First-principles data

Formula & Space group & Theory & Result \\
\hline
Hf2Pd4In3 & P-3m1 & DFT (r2SCAN) & absorption of a small sphere in water (400 to 700 nm) 15 μm²/μm³; absorption of a small sphere in water (700 to 1350 nm) 6.3 μm²/μm³ \\
cubic double perovskite Ba$_{2}$BiO$_{6}$Y & - & r2SCAN shifted to the HSE06 gap & refractive index at long wavelengths 2.01; electronic permittivity 4.03; refractive index at 589 nm 2.06; Abbe number 29; onset of direct absorption at 1 per μm 4.39 eV; computed onset above band gap 0.53 eV \\